Simulation summary

Sc3GaO6 (R-3), Ni on Sc's site; r2SCAN with HSE06 band edges; transition level above valence band (0/-1): 1.95 eV; transition level below conduction band (0/-1): 4.31 eV; transition level above valence band (-1/-2): 5.15 eV; transition level below conduction band (-1/-2): 1.11 eV; transition level above valence band (-2/-3): 5.78 eV; transition level below conduction band (-2/-3): 0.48 eV
AgCuGa2Se4 (I-4), Se(i) center; r2SCAN with HSE06 band edges; transition level above valence band (+1/0): 0.27 eV; transition level below conduction band (+1/0): 1.03 eV
tetragonal PbTiO3 (P4mm), interstitial W; DFT-HSE06; transition level above valence band (+4/+3): 1.82 eV; transition level below conduction band (+4/+3): 1.30 eV; transition level above valence band (+1/0): 2.26 eV; transition level below conduction band (+1/0): 0.86 eV
zinc-blende AlAs (F-43m), Be(Al)-V(Al); DFT-HSE06 (remark: Be_Al–v_Al can rearrange into a lower defect); transition level above valence band (-2/-3): 1.32 eV; transition level below conduction band (-2/-3): 0.77 eV; transition level above valence band (-3/-4): 2.06 eV; transition level below conduction band (-3/-4): 0.03 eV
α-Al2O3 (R-3c), P on Al's site; DFT-HSE06; transition level above valence band (-2/-4): 7.22 eV; transition level below conduction band (-2/-4): 0.88 eV
β-Ga2O3 (C2/m), C(O)-N(O); PBE0; transition level above valence band (+3/+1): 2.80 eV; transition level above valence band (+1/-1): 3.09 eV
Li4Ca2MgSi2N6 (C2/m), O on N's site, site 8j at 0.18 0.14 0.25; r2SCAN with HSE06 band edges (remark: further charges may be stable); transition level above valence band (+1/-1): 4.25 eV; transition level below conduction band (+1/-1): 0.34 eV
gamma-Ca2GeO4, H(i) center; DFT-HSE06; transition level above valence band (+1/-1): 4.14 eV; transition level below conduction band (+1/-1): 1.34 eV
diamond-cubic Ge, B(Ge)-F(i); DFT-HSE06; transition level above valence band (0/-2): 0.65 eV; transition level below conduction band (0/-2): 0.10 eV
Sr2NF (Fd-3m), V(Sr) center; DFT-HSE06 (remark: further charges may be stable); transition level above valence band (+4/+3): 0.58 eV; transition level below conduction band (+4/+3): 1.87 eV; transition level above valence band (+3/+1): 0.93 eV; transition level below conduction band (+3/+1): 1.52 eV; transition level above valence band (+1/-2): 1.26 eV; transition level below conduction band (+1/-2): 1.19 eV
3R-CuGaO2, Cu(i) center; r2SCAN with HSE06 band edges; transition level above valence band (+1/0): 2.38 eV; transition level below conduction band (+1/0): 0.07 eV
monoclinic ZrO2 (P21/c), Cl(O)-V(O); DFT-HSE06 (remark: Cl_O–v_O(+5) may not be converged); transition level above valence band (+5/+3): 0.22 eV; transition level below conduction band (+5/+3): 4.98 eV
BaSrCu2Se2F2 (P4mm), Cu vacancy; DFT-HSE06; transition level above valence band (0/-1): 0.10 eV; transition level below conduction band (0/-1): 2.43 eV
Zr3GeO8 (I-42m), Al(Zr) center, Wyckoff position 4d (0, 0.5, 0.25); DFT-HSE06 (remark: further charges may be stable); transition level above valence band (+3/+2): 0.68 eV; transition level below conduction band (+3/+2): 5.04 eV; transition level above valence band (+2/-1): 1.06 eV; transition level below conduction band (+2/-1): 4.66 eV
BaSc2Si3O10 (P21/m), Mg on Sc's site; DFT-HSE06; transition level above valence band (+1/0): 0.75 eV; transition level below conduction band (+1/0): 6.09 eV; transition level above valence band (0/-1): 0.99 eV; transition level below conduction band (0/-1): 5.84 eV
m-HfO2, P(Hf) center; DFT-HSE06; transition level above valence band (+1/-1): 3.11 eV; transition level below conduction band (+1/-1): 2.60 eV
ordered CdSiAs0.5P1.5 (C2), C(As) center; DFT-HSE06; transition level above valence band (0/-1): 0.03 eV; transition level below conduction band (0/-1): 1.88 eV
aragonite CaCO3, S(O) center, 4c lattice site at (0.1, 0.25, 0.58) in reduced coordinates; DFT-HSE06; transition level above valence band (+2/0): 1.14 eV; transition level below conduction band (+2/0): 5.08 eV
Sb4Se3S3 (Pmc21), F on Se's site, site 2a at 0 0.05 0.69; DFT-HSE06; transition level above valence band (+1/-1): 1.34 eV; transition level below conduction band (+1/-1): 0.15 eV
KZn4P3 (R-3m), Ba(K) center; r2SCAN with HSE06 band edges (remark: further charges may be stable); transition level above valence band (+1/0): 1.19 eV; transition level below conduction band (+1/0): 0.01 eV
chalcostibite CuSbS2, Sb(Cu) center; DFT-HSE06 (remark: further charges may be stable); transition level above valence band (+2/0): 0.84 eV; transition level below conduction band (+2/0): 0.77 eV
4H-SiC (P63mc), N on C's site next to Si on C's site; DFT-r2SCAN (remark: at or just beyond a band edge in HSE06); transition level above valence band (+2/+1): -0.28 eV
1T-HfSe2 (P-3m1), Al(Hf) center; DFT-HSE06; transition level above valence band (0/-1): 0.01 eV; transition level below conduction band (0/-1): 1.16 eV